Computed values

Q: What does r2SCAN+U give for cubic strontium nickelate?
A: The Vzz(Sr) is 0.00 ×10²¹ V/m², the Vzz(Ni) is 0.00 ×10²¹ V/m², the Vzz(O) is 14.7 ×10²¹ V/m², the asymmetry parameter of the electric field gradient at O is 0.00, the modulus of the oxygen nuclear quadrupole coupling e²Qq/h is 9.12 MHz and the highest-frequency O NQR line is 2.74 MHz.

Q: What does r²SCAN give for hexagonal BaRh2In (P63/mmc)?
A: The perceptual lightness L* is 74, the a* (CIELAB colour) is -2, the CIELAB b* is 1 and the CIELAB chroma is 2.

Task: estimate the r2SCAN with HSE06 band edges result for Ga vacancy in Cu2GaAlSe4 (I-42m) (in the growth that favours it most).
Answer: formation energy at the VBM for charge state -3 3.75 eV

Task: estimate the r²SCAN result for Pd5Sb2 (P63cm).
Answer: crystallographic density Dx 10.8 g cm⁻³
Measurements on Pd5Sb2 (stibiopalladinite, P63cm) find a density of 10.8 g/cm³ (calculated from X-ray cell).

Task: estimate the PET-MAD-S 1.6 (machine-learned potential) result for tetragonal Cd4Sb2S (I4/mmm).
Answer: volume per atom 27.8 Å³/atom

Task: estimate the r2SCAN+rVV10 result for orthorhombic CsZnAuS2 (Cmme).
Answer: conduction-band effective mass 0.49 m_e

Q: What does r2SCAN+rVV10 give for tetragonal CsNa2Pu2Br7 (I4/mmm)?
A: The Pu atomic magnetic moment μ(Pu) is 5.48 μB.

Q: What does r²SCAN give for tetragonal Y4ScCu5 (P4/mmm)?
A: The (ρλ)_max (worst transport axis) is 19.1 ×10⁻¹⁶ Ω m².

Task: estimate the r²SCAN result for rhombohedral silver indium selenide (AgInSe2) (R-3m).
Answer: crystallographic density Dx 7.000 g cm⁻³, mean NN distance 2.806 angstrom, cell parameter a 3.965 angstrom, unit-cell edge length c 19.90 angstrom and In-site bond length averaged over the 6 nearest neighbours 2.786 angstrom
Measurements on AgInSe2 (R-3m) find a = 3.947, c = 19.884 Å (α-NaFeO2 type, 300 K, metastable high-pressure phase at 1 bar). Measurements on AgInSe2 (chalcopyrite, I-42d) find a density of 5.81 g/cm³ (X-ray).

Task: estimate the r2SCAN and r2SCAN+rVV10 result for monoclinic CuMgInTe3 (Cm).
Answer: largest electro-optic tensor element rij 9.17 pm/V, largest EO figure of merit n³r 224 pm/V and maximum n³r/ε with ε along the applied field 20.6 pm/V

Task: estimate the r²SCAN result for AuZn (P-6m2) (on the lattice of AuAl).
Answer: softest optical mode frequency at q = 0 (negative if unstable) 132.9 cm-1

Q: What does a learned potential give for melt-quenched amorphous Ge32Te68?
A: The dens. is 5.307 g cm⁻³, the number of atoms per unit volume is 29.054 atoms/nm³ and the mean coordination number is 2.759.

Q: What does HSE give for C18H32Cl2N12O4Zn (P-1)?
A: The calculated band-gap energy is 5.52 eV.

Task: estimate the HSE12s result for rhombohedral La2AlGaO6 (R-3).
Answer: calculated band-gap energy 6.06 eV

Q: What does HSE06 + spin-orbit coupling give for electrons in the conduction band of monoclinic AgGaTeSe (Cc)?
A: The largest ratio of power factor to scattering time at 300 K is 1.3 ×10¹⁰ W/(m K² s), the largest ratio of power factor to scattering time at 600 K is 3.5 ×10¹⁰ W/(m K² s) and the largest ratio of power factor to scattering time at 900 K is 6.2 ×10¹⁰ W/(m K² s).

Task: estimate the r2SCAN+U result for Ba5Mn3O12F (P63/m).
Answer: energy above the convex hull 15 meV per atom and crystallographic density Dx 4.99 g cm⁻³

Task: estimate the r²SCAN result for orthorhombic HfZr3N2 (Amm2).
Answer: enthalpy of formation -1.38 eV/atom

Task: estimate the r2SCAN with HSE06 band edges result for C on O's site in Bi2W2O9 (Pbcn) (site 8d at 0.25 0.01 0.41, in the growth that favours it most) (remark: further charges may be stable).
Answer: formation energy at the VBM for charge state +4 -5.79 eV, formation energy at the VBM for charge state +1 2.43 eV, formation energy at the VBM for charge state 0 5.15 eV, formation energy at the VBM for charge state -1 7.35 eV and formation energy at the VBM for charge state -2 9.36 eV

Q: What does r2SCAN with HSE06 band edges give for Ge_P in monoclinic Ca5P8 (C2/m) (site 4i at 0.45 0 0.34, in the growth that favours it most)?
A: The midgap formation energy is 0.05 eV.

Task: estimate the HSE result for CeNF (R-3m).
Answer: calculated minimum vertical band gap 2.260 eV and directionally averaged hole effective mass (harmonic mean) 1.207 m_e

Q: What does r2SCAN+U shifted to the HSE06 gap give for orthorhombic bismuth manganite?
A: The calculated E_onset − Eg is 0.54 eV, the direct-transition absorption onset at α = 10 × 10⁴ cm⁻¹ is 2.52 eV, the direct absorption coefficient at 589 nm is 0.42 per μm and the ideal solar cell efficiency η (thickness L = 0.5 μm, direct absorption) is 19.0 %.

Q: What does r²SCAN give for trigonal IrPt2Sb6 (P-31m)?
A: The volume-normalised absorption cross-section of a small spherical particle in water over 400–700 nm is 7.7 μm²/μm³ and the volume-normalised absorption cross-section of a small spherical particle in water over 700–1350 nm is 2.8 μm²/μm³.

Q: What does r2SCAN+U give for MnRhIrO6 (P-31c)?
A: The Bader volume averaged over Mn sites is 8.5 Å3, the Bader volume averaged over Rh sites is 10.6 Å3, the Bader volume averaged over Ir sites is 10.9 Å3 and the Bader volume averaged over O sites is 10.9 Å3.

Task: estimate the r²SCAN result for CrMo4 (R-3m).
Answer: softest optical mode frequency at q = 0 (negative if unstable) 208.1 cm-1